First-principles data

Formula	Symmetry	Functional	Result
Pd2Ni2GeSi3	Pm, no. 6	PET-OMat-S (machine-learned potential)	cell volume 112.3 Å³; number of atoms in the cell 8; volume per atom 14.04 Å³
Ti6Ni7	R-3m	r²SCAN	unit cell volume (hexagonal axes, 39 atoms) 506.0 Å³; volume per atom 12.97 Å³
lithium metatantalate (LiTaO3)	C2/c, no. 15	GGA-PBE	cell volume V 496.0 Å³; number of formula units Z 8
Sc2TiNbGe2	P-4m2, no. 115	r²SCAN	unit cell volume (Z = 1) 112.6 Å³
GeSSe	Ima2, no. 46	r2SCAN+D3(BJ)	volume of the unit cell 333.6 Å³; number of formula units Z 4
AgPbScS3	Imm2, no. 44	r²SCAN	unit-cell volume (12 atoms) 273.2 Å³
AuGeP	R3m	B1WC	conventional cell volume (hexagonal axes, 9 atoms) 190.3 Å³
Mg4SeTe3	P4mm, no. 99	LDA	cell volume 216.6 Å³; number of formula units Z 1; volume per atom 27.07 Å³
Li2PbGeS4	I-42m, no. 121	PBE+D3	unit cell volume 324.0 Å³; number of atoms in the cell 16; volume per atom 20.25 Å³
PaOs3B	Pm-3m, no. 221	r²SCAN	volume of the unit cell (Z = 1) 74.50 Å³
ordered Hf0.5Zr0.5O2	I-4m2, no. 119	GGA-PBE	cell volume (12 atoms) 172.4 Å³
FeB-type lanthanum monosilicide	-	r²SCAN	cell volume V (8 atoms) 207.0 Å³
NaSnAs	P63mc	rev-vdW-DF2	conventional cell volume (Z = 2) 164.9 Å³
C14H10CuI2O5	P-1, no. 2	r2SCAN+rVV10	unit cell volume 778.9 Å³; number of atoms in the cell 64; volume per atom 12.17 Å³
LaMg3Ir	P21/m, no. 11	r²SCAN	unit cell volume (10 atoms) 233.5 Å³
ABW-type CsAlSiO4	-	LDA	unit cell volume 427.2 Å³; number of formula units Z 4
TiRuO4	P21/c	r²SCAN	cell volume 126.2 Å³; number of atoms in the cell 12
Ta3NbPt4Si4	Pm	PET-OMat-S (machine-learned potential)	unit cell volume 183.9 Å³; number of atoms in the cell 12
ordered Hg0.5Cd0.5S	Cm, no. 8	r2SCAN-L	cell volume V 418.8 Å³; number of atoms in the cell 16; volume per atom 26.17 Å³
rutile GeO2	P42/mnm	SOGGA	volume of the conventional unit cell (6 atoms) 56.21 Å³; volume per atom 9.368 Å³
NbCu2Al	Fm-3m, no. 225	LDA	conventional cell volume 214.4 Å³; number of atoms in the cell 16; volume per atom 13.40 Å³
LiGaS2	Pna21	GGA-PBE	unit-cell volume (16 atoms) 329.1 Å³
A7 elemental antimony	-	GGA-PBE	unit cell volume (hexagonal axes) 191.4 Å³; number of atoms in the cell 6; volume per atom 31.90 Å³
LaNi3Zn2	P6/mmm	r²SCAN	unit cell volume (6 atoms) 91.38 Å³